According to r2SCAN, rhombohedral ThScPbBi (space group No. 160) has a magnetic moment of 0.00 μB per formula unit.
At the PBE+D3(BJ) level, monoclinic chromium(II) bromide (space group No. 12) (remark: not the ground state) shows a total magnetic moment of 4.00 μB/formula unit.
According to r2SCAN+rVV10, (NH4)2B4O7·2H2O (space group Fdd2) has a magnetic moment of 0.00 μB/formula unit.
According to PBE, L12 ScRh3 has a magnetic moment of 0.00 μB/formula unit.